DFT results

- triclinic Be5O24Si6Zn7 (P1), gap: HSE06, wavelength: 266, thickness: 500: r2SCAN with independent particles and HSE06's gap, at 266 nm refractive index at 266 nm (for photon energies below the direct gap) 1.74, birefringence at 266 nm (if below the direct band gap) 0.020